Computed values

crystal, space group, functional, Hill shear modulus [GPa], VRH Young's modulus [GPa], ν (Hill average), longitudinal acoustic velocity (polycrystalline average) [km/s], aggregate shear-wave velocity VS [km/s], Debye temperature ΘD from the average sound velocity [K]
TaTi₃Si₄, Pmm2, PET-OMat-S (machine-learned potential), 76.81, 195.8, 0.275, 6.444, 3.592, 480.3